DFT (PBEsol) gives fluorite-type LuH2 (Fm-3m) a unit-cell volume of 121.9 Å³, a number of formula units Z of 4 and a volume per atom of 10.15 Å³.

r²SCAN+rVV10 gives HgSb2Se4 (C2/m) a cell volume (28 atoms) of 780.4 Å³.

r²SCAN+rVV10 predicts that Zn2Nb2Se5 (P1, #1) has a cell volume V (72 atoms) of 1592 Å³.

DFT (PBEsol) predicts that GeSiO4 (P21, #4) has a unit cell volume of 175.1 Å³ and a number of formula units Z of 2.

r²SCAN+U predicts that Na3MnGa3O8 (R-3m, #166) has a unit cell volume (hexagonal axes, Z = 3) of 484.2 Å³.

r²SCAN0 gives Ba3Mg8V(PO4)8 (P-3, #147) a volume of the unit cell (52 atoms) of 715.5 Å³.

DFT (PBE) gives MnCd3O4 (Pm-3m, #221) (remark: not the ground state) a volume of the unit cell of 105.0 Å³ and a number of atoms in the cell of 8.

HSE03 predicts that Ir7Co (Fm-3m, #225) has a unit cell volume of 444.2 Å³ and a number of formula units Z of 4.

r2SCAN meta-GGA predicts that Ba3Al2Si2 (Immm, #71) has a unit cell volume (Z = 2) of 443.2 Å³.

r2SCAN meta-GGA gives Mg5CdS6 (C2/m, #12) a volume of the conventional unit cell of 434.9 Å³, a number of atoms in the cell of 24 and a volume per atom of 18.12 Å³.

r2SCAN meta-GGA predicts that half-Heusler TaRuSb has a cell volume V (Z = 4) of 233.0 Å³ and a volume per atom of 19.42 Å³.

DFT-LDA predicts that MgLu2O4 (I4/mmm, #139) has a volume of the unit cell (Z = 2) of 151.8 Å³.